Calculated properties

AlLiPtZn (space group F-43m, #216) by r2SCAN meta-GGA -> density 8.85 g/cm³, energy above competing phases 4 meV/atom, cohesive energy 3.82 eV/atom, states at Fermi level 0.27 per eV per atom
pyrite-type PdS2 (space group Pa-3, #205) by rVV10 -> density of states within about 0.4 eV of the Fermi level 0.589 states/eV per atom, elastic constant C11 83.77 GPa, elastic constant C12 95.79 GPa, elastic constant C44 30.42 GPa
TeZn, at a pressure of 1.5 GPa by DFT (PBEsol) -> lattice constant a 6.013 Å, density 5.895 g/cm³, mean distance to the nearest neighbour 2.604 Å, shortest distance from Zn to its first shell of neighbours 2.604 Å, longest distance from Zn to its first shell of neighbours 2.604 Å, change in volume -2.703 % [expt.: TeZn (F-43m) at ambient pressure: a = 6.104 Å (300 K); TeZn (cubic, F-43m) at ambient pressure: density 5.72 g/cm³ (298 K)]
YScIr2 (space group P4/mmm) by PBEsol with the coupling to phonons -> Sommerfeld coefficient γ 2.86 mJ/(mol K²)
H4INO3 (space group R3, #146) by r2SCAN+D4 -> formation energy -0.52 eV/atom [expt.: H4INO3 (Pna21): formation enthalpy -92.2 kcal/mol (298 K)]
BiIrRh3Sb3 (space group Pm, #6) by r2SCAN meta-GGA -> magnetic moment 0.00 μB/atom
AgAuPdSn (space group Pmn2_1, #31) by MACE-MPA-0 (machine-learned potential) -> volume 18.4 Å³/atom
K2CeCu2S4 (space group C2/m) by r2SCAN meta-GGA -> magnetic moment 0.00 μB/atom